Computed values

crystal  symmetry  case  theory  remark  result
LaGa₂  P6/mmm  uniaxially strained by +2% along [11̄00]  r2SCAN meta-GGA  without LO-TO splitting  maximum zone-center phonon frequency (no LO-TO splitting) 241 cm-1
C₇H₇LiO₄  P2₁/c  V_H defect, 4e site (0.29, 0.58, 0.42)  HSE06 hybrid DFT  -  acceptor level (0/-1) above E_v 1.77 eV; acceptor level (0/-1) below E_c 2.49 eV
YNi₅Si₂  Immm  -  r2SCAN meta-GGA  -  V/N 13.1 Å³/atom
Cs₂AuCl₅  I4mm  -  r2SCAN+rVV10  -  V/N 32.4 Å³/atom
TaPd5Au2  I4/mmm  -  r2SCAN meta-GGA  -  ΔE_f -0.34 eV per atom
RbPbAsO₄  P2₁/m  -  r2SCAN shifted to the HSE06 gap  -  589 nm index of refraction with vibration direction nearly normal to (001) 1.80; real part of the refractive index for E ∥ b at 589 nm 1.83; refractive index at 589 nm for light polarized at 6° to a 1.85
FeNi₇  P6̄m2  Ag_Ni defect (site 1 of 4), 14.3% Ag substitution  PBEsol+DMFT  -  largest persistent d-electron local moment in the paramagnet 2.166 μ_B; maximum instantaneous local moment of a d shell 2.544 μ_B
Hf₃TiRh₄  P4/mmm  -  r2SCAN meta-GGA  -  Ti-site V_zz 0.36 ×10²¹ V/m²; Ti-site field-gradient asymmetry parameter 0.00; unsigned quadrupole coupling constant (QCC) of Ti 2.18 MHz; max. NQR freq. (Ti) 0.467 MHz
YSc₅Ni₆  Cmmm  -  r2SCAN meta-GGA  -  ΔE_f -0.43 eV per atom
ScInS2  R3m  -  r2SCAN meta-GGA  -  slope of ω(P) for the highest-energy phonon 4.4 cm-1/GPa; mode Grüneisen parameter of the highest-frequency phonon 0.63; bulk modulus 44 GPa
(111) Sr₂ZrO₄ surface  Pbam  terminated by 2 O, with SrO beneath  r2SCAN meta-GGA  -  specific surface energy 0.89 J m-2
LaPS  Pnma  -  r2SCAN+SOC  The undoped crystal's own electrons and holes change the coefficient by 10 μV/K or more up to 10¹⁹ per cm³ at 600 K and up to 10²⁰ at 900 K, and the second set's often at heavier doping and lower temperature too. Those values, of which some even have their sign reversed, hang on the gap, and on giving electrons and holes the same relaxation time. r2SCAN usually makes a gap too narrow. HSE06 gives these bands a gap of 0.73 eV  σ/τ (undoped, 300 K) 0.00024 ×10¹⁸ per Ω m s; σ/τ (undoped, 600 K) 0.065 ×10¹⁸ per Ω m s; σ/τ (undoped, 900 K) 0.51 ×10¹⁸ per Ω m s
Sc₄RhPt₃  P4/mmm  -  r2SCAN meta-GGA  -  Fermi-level DOS projected onto Sc 3d orbitals (per eV per Sc atom) 0.43; Fermi-level DOS projected onto Rh 4d orbitals (per eV per Rh atom) 0.47; Fermi-level DOS projected onto Pt 5d orbitals (per eV per Pt atom) 0.26
Na3CrO4  -  (100) film, about 10 Å thick (on the ordered crystal's own axes), with S for the outermost O  r2SCAN meta-GGA  -  total magnetic moment per atom 0.12 Bohr magnetons per atom
Ca7Al13  P-3m1  -  r2SCAN meta-GGA  -  optical dielectric constant (real part, 633 nm) -1.6; dielectric loss factor ε″ at 633 nm wavelength 19
CaYPd₄Ge₂  P6̄m2  -  r2SCAN meta-GGA  -  modulus of rigidity 39.6 GPa; Young's modulus 104 GPa; Poisson coefficient 0.31; crystallographic density D_x 7.72 g/cc; hydrostatic bulk modulus 87.5 GPa; A_U 0.25
MgTiIrIn  F4̄3m  -  r2SCAN meta-GGA  -  V/N 16.6 Å³/atom
CmHCl₂  R3m  -  r2SCAN+rVV10  -  per-axis r.m.s. atomic displacement of Cm at T = 298 K 0.088 Å; H RMS displacement per axis at 298 K 0.148 Å; Cl RMS displacement per axis at 298 K 0.108 Å
Pt2AlSi  P21/m  -  r2SCAN meta-GGA  -  average partial charge on platinum by Bader partitioning -1.62 e; average partial charge on aluminum by Bader partitioning 2.02 e; average partial charge on silicon by Bader partitioning 1.23 e
LiF(110) (rock salt structure)/TiN(001) interface  -  -  r2SCAN+rVV10  -  equilibrium interface separation d_eq 2.11 Å
Pu₂RuAg  P4/mmm  -  r2SCAN meta-GGA  -  per-atom electron population of the occupied Ag(4d) states 9.7; occupied Ag 4d band center relative to the Fermi level -5.03 eV
a-SiCNH (atomic ratio Si:C:N:H = 30:17:5:48, mass density 2.214 g cm⁻³)  -  -  r2SCAN+rVV10  a learned potential made the glass  electronic contribution to the dielectric constant 4.97; static dielectric constant 7.81
BaTeS₃  Pnma  Ba_Te defect  r2SCAN+rVV10 with HSE06 band edges  further charges may be stable  zero-phonon energy for hole capture at a centre of charge +1 1.36 eV; d_FC (hole capture, initial charge state +1) 0.99 eV; average vibrational quantum for hole capture by a center of charge +1 16 meV; lower bound on the electron–phonon coupling strength (Huang–Rhys S) for hole capture at defect charge +1 60.9; classical hole capture barrier from the configuration coordinate diagram (initial charge +1) 0.03 eV
CH₃KN₂O  Pbca  -  r2SCAN+rVV10  -  root-mean-square displacement of potassium atoms along a at 298 K 0.143 Å; rms vibrational amplitude of K in the b direction at 298 K 0.162 Å; r.m.s. amplitude of thermal vibration of K along the c-axis at T = 298 K 0.137 Å; root-mean-square displacement of carbon atoms along a at 298 K 0.115 Å; rms vibrational amplitude of C in the b direction at 298 K 0.126 Å; r.m.s. amplitude of thermal vibration of C along the c-axis at T = 298 K 0.127 Å